Computed values

Crystal & Space group & Case & Method & Remark & Result \\
\hline
TaNiCu2 & P4mm & - & r2SCAN meta-GGA & - & wavenumber of the lowest-lying optical phonon at the Brillouin zone centre (negative if imaginary) 127.2 1/cm \\
Cs2KRh(CN)6 & P21/c & electrons & HSE06 + spin-orbit coupling & The electrons are so heavy that they may hop rather than move in bands, which the calculation assumes & Seebeck coefficient (1e+18 cm⁻³ doping, 300 K) -750 uV/K; Seebeck coefficient (1e+19 cm⁻³ doping, 300 K) -552 uV/K; Seebeck coefficient (1e+20 cm⁻³ doping, 300 K) -353 uV/K; Seebeck coefficient (1e+21 cm⁻³ doping, 300 K) -149 uV/K \\